DFT results

Q: What does r²SCAN give for NiPtAu2Sn6 in P21/c, #14?
A: The formation energy relative to the convex hull is 69 meV/atom, the cohesion energy is 3.84 eV per atom, the electronic density of states at the Fermi level N(EF) is 0.36 per eV per atom, the band-structure Sommerfeld coefficient γ_band is 8.4 mJ/(mol K²), the crystallographic density Dx is 10.16 g/cc and the SOC-corrected formation energy is -0.166 eV per atom.

Task: estimate the r²SCAN result for CeMgPdGe2 in I-4m2, #119.
Answer: formation energy relative to the convex hull 0.0 meV/atom, cohesion energy 4.29 eV per atom, electronic density of states at the Fermi level N(EF) 0.26 per eV per atom, band-structure Sommerfeld coefficient γ_band 3.05 mJ/(mol K²) and crystallographic density Dx 6.99 g/cc

Q: What does r2SCAN+rVV10 give for PtGaTe4 in C2/m, #12?
A: The formation energy relative to the convex hull is 75 meV/atom, the cohesion energy is 3.50 eV per atom, the electronic density of states at the Fermi level N(EF) is 0.35 per eV per atom, the band-structure Sommerfeld coefficient γ_band is 4.98 mJ/(mol K²), the crystallographic density Dx is 8.30 g/cc and the SOC-corrected formation energy is -0.293 eV per atom.

Task: estimate the r²SCAN result for Y2NiCu3Ga4 in P-4m2, #115.
Answer: formation energy relative to the convex hull 25 meV/atom, cohesion energy 4.10 eV per atom, electronic density of states at the Fermi level N(EF) 0.48 per eV per atom, band-structure Sommerfeld coefficient γ_band 11.4 mJ/(mol K²) and crystallographic density Dx 7.07 g/cc

Task: estimate the r²SCAN result for Na2MnSb2S6 in C2/m.
Answer: formation energy relative to the convex hull 83 meV/atom, cohesion energy 3.28 eV per atom, electronic density of states at the Fermi level N(EF) 0.32 per eV per atom, band-structure Sommerfeld coefficient γ_band 8.4 mJ/(mol K²), crystallographic density Dx 3.55 g/cc and SOC-corrected formation energy -0.712 eV per atom

Q: What does r²SCAN give for ScZr3Ru4 in R-3m?
A: The formation energy relative to the convex hull is 0.0 meV/atom, the cohesion energy is 6.52 eV per atom, the electronic density of states at the Fermi level N(EF) is 0.26 per eV per atom, the band-structure Sommerfeld coefficient γ_band is 4.96 mJ/(mol K²) and the crystallographic density Dx is 8.78 g/cc.

Q: What does r²SCAN give for Sr2CuZn3 in Fmmm, #69?
A: The formation energy relative to the convex hull is 22 meV/atom, the cohesion energy is 2.17 eV per atom, the electronic density of states at the Fermi level N(EF) is 0.66 per eV per atom, the band-structure Sommerfeld coefficient γ_band is 9.24 mJ/(mol K²) and the crystallographic density Dx is 4.91 g/cc.

Task: estimate the r²SCAN result for TiV2P in Cmcm, #63.
Answer: formation energy relative to the convex hull 50 meV/atom, cohesion energy 5.19 eV per atom, electronic density of states at the Fermi level N(EF) 0.51 per eV per atom, band-structure Sommerfeld coefficient γ_band 4.84 mJ/(mol K²) and crystallographic density Dx 5.48 g/cc